DFT results

| compound | space group | case | theory | electronic heat capacity coefficient [mJ/(mol K²)] |
|---|---|---|---|---|
| hexagonal TaMoRu₃Rh₃ | P6̄m2, #187 | - | PBEsol+DMFT | 16.032 |
| orthorhombic MgCrCo₂B₄ | Pmmm, #47 | - | PBEsol+DMFT | 10.576 |
| cubic MgTiZnPt | F4̄3m, #216 | - | PBEsol+DMFT | 6.968 |
| cubic Cr₆PdPtN₂ | Fm3̄m, #225 | - | PBEsol+DMFT | 75.39 |
| CoPtNi5 | R3m | - | PBEsol+DMFT | 114.17 |
| tetragonal RuZnGa₂ | P4/mmm, #123 | - | PBEsol+DMFT | 5.316 |
| Mg₃RhAg₂ | - | (101) film, about 9 Å thick (on the ordered crystal's own axes), with Zn for the outermost Ag | PBEsol+DMFT | 5.310 |
| HfIrCoAl | F-43m | (110) surface, 4.3 Å film | PBEsol+DMFT | 7.804 |
| tetragonal Zr₅Ni₂Pt | P4̄m2, #115 | - | PBEsol+DMFT | 18.680 |
| cubic LiVIrAl | F4̄3m, #216 | - | PBEsol+DMFT | 0.588 |
| (0001)-oriented rhombohedral MgFe₆Ge₄ surface | R3̄m, #166 | 13.0 Å film | PBEsol+DMFT | 272.2 |
| CuSe | C2/m | - | PBEsol+DMFT | 1.788 |
| RuCo2Cu2Al5 | Amm2 | - | PBEsol+DMFT | 20.95 |
| tetragonal CaAg₂CuF₈ | I4̄, #82 | - | PBEsol+DMFT | 38.02 |
| tetragonal Zr₂VC₃ | P4/mmm, #123 | on the lattice of Ta2VC3 | PBEsol+DMFT | 6.108 |
| orthorhombic Y₂TiIn₂ | Immm, #71 | on the lattice of Y2ScIn2 | PBEsol+DMFT | 23.705 |
| tetragonal TiRhCu₂ | I4/mmm, #139 | - | PBEsol+DMFT | 4.568 |
| trigonal Pt₃Ir₂Co₅ | P3m1, #156 | +1.5% biaxial strain in the (0001) plane | PBEsol+DMFT | 168.6 |
| Ta2RuAl3 | P63/mmc | - | PBEsol+DMFT | 11.064 |
| tetragonal Ti₃Ru₂Fe | P4/mmm, #123 | at 12 GPa | PBEsol+DMFT | 4.908 |
| TiTaSi | I4/mmm | - | PBEsol+DMFT | 4.104 |
| VSeS | Pm | - | PBEsol+DMFT | 12.198 |
| tetragonal LaHfPd₂ | P4/mmm, #123 | - | PBEsol+DMFT | 7.700 |
| orthorhombic Cr₂CuN | Pmmn, #59 | - | PBEsol+DMFT | 14.120 |
| WRu4NiAl2 | R-3m | -2.4% biaxial strain in the (10-10) plane | PBEsol+DMFT | 15.584 |
| Zr3NiO | Cmcm | - | PBEsol+DMFT | 8.485 |
| cubic NiAlAs | F4̄3m, #216 | - | PBEsol+DMFT | 1.665 |
| (010)-oriented orthorhombic RuAl₂ surface | Fddd, #70 | 8.0 Å film | PBEsol+DMFT | 4.119 |
| YHf4Mn5 | P4/mmm | - | PBEsol+DMFT | 91.75 |
| orthorhombic Ni₂AuZn | Pmmn, #59 | - | PBEsol+DMFT | 9.856 |
| cubic PdNi₄Ag | F4̄3m, #216 | on the lattice of PdCu4Ag | PBEsol+DMFT | 213.30 |
| monoclinic Ta₂W₃CrN₆ | C2/m, #12 | - | PBEsol+DMFT | 13.97 |